First-principles data

Crystal & Space group & System & Method & Remark & Computed energy band gap [eV] & experiment \\
\hline
La2 P1 Te1 & R-3m & - & r2SCAN & - & 0.00 & - \\
ordered InBr0.2Cl0.8 & I4/m & - & HSE06 & - & 1.76 & - \\
platinum lead hydride (PtPbH6) & R-3m & - & B1WC & - & 3.82 & - \\
Ba5As9 & Fdd2 & - & HSE06 & - & 0.00 & - \\
calcite-type vanadium borate & - & - & HSE06 & - & 2.82 & - \\
C10H8B2N4F4 & C2/m & - & HSE06 & - & 2.23 & - \\
Sr2Zn2In4SnPb & P4mm & 2 + 2 superlattice & PBEsol & - & 0.00 & - \\
zinc-blende cadmium selenide & - & - & HSE06+D3 & - & 1.58 & band gap = 1.7 eV (sphalerite, 300 K, direct) \\
Cd1 S3 Se3 Zn5 & R3 & (1+1) SL & PBEsol & - & 1.15 & - \\
thallium barium tin selenide (Tl2BaSnSe4) & I-42m & - & HSE06 & - & 1.36 & - \\
Sr-Ag-Al compound Sr2AgAl & P4/mmm & - & HSE06 & - & 0.00 & - \\
potassium strontium lead iodide (K2SrPbI6) & Fm-3m & constrained to the K2CaPbI6 lattice & DD-r²SCANH & - & 4.92 & - \\
Lu2PN2 & I4/mmm & - & PBEsol+SOC & - & 0.00 & - \\
Br1 Cl2 Cs2 I1 Sn1 & I4mm & - & HSE06 & - & 2.03 & - \\
Bi1 Ge1 O5 Sn1 & C2/c & - & r²SCAN+rVV10 & - & 1.53 & - \\
gadolinium copper oxide (GdCuO2) & P6_3/mmc & under 1.5 GPa & PBEsol & - & 2.10 & - \\
Zr-Mn-Ni compound ZrMn4Ni15 & P4/mmm & - & r2SCAN & - & 0.00 & - \\
Ca1 Ga1 O1 P1 & P3m1 & - & PBEsol & - & 1.74 & - \\
Fr3 K1 Po2 & P-4m2 & - & HSE06 & - & 1.64 & - \\
Hf-Cu-Al compound HfCu2Al & P6_3/mmc & (10-10) surface plane, 3.6 Å thick film & HSE06 & - & 0.00 & - \\
beta-W-type Nb3In & - & - & PBEsol & - & 0.00 & band gap = 0 eV (a metal, no gap) \\
Sr4CrFeO6 & C2/m & - & r²SCANh & doubtful: the step to a band edge, which was taken from another method's bands, may not hold here & 1.54 & - \\
potassium mercury oxide (K6HgO2) & P-31m & - & HSE06 & - & 0.00 & - \\
Na2UO4 (sodium monouranate) & C2/m & - & r²SCAN+rVV10 & - & 2.15 & - \\